At the r²SCAN level, Sc2Ni2Au (P4/mbm) shows a hyperbolic bandwidth of 0.00 eV and an average imaginary part of the interband relative permittivity (800–2500 nm) of 37. At the r2SCAN+rVV10 level, C11H8ClN3O (P-1) shows a hole mass 9° off the c-axis of 2.1 m_0, a hole mass mh at 2° off the b-axis of 5.5 m_0 and an effective hole mass along a direction tilted 2° from the normal to the b–c plane of 32 m_0. According to HSE06, Cl on S's site in TlSbP2S6 (P21) (site 2a at 0.33 0.42 0.0) has a (1+/1-) thermodynamic transition level above the valence band edge of 1.58 eV and a (1+/1-) thermodynamic transition level below the conduction band edge of 1.06 eV. According to r²SCAN, Mo2CrN (P6_3/mmc) has a magnetic moment of 0.60 μB per atom.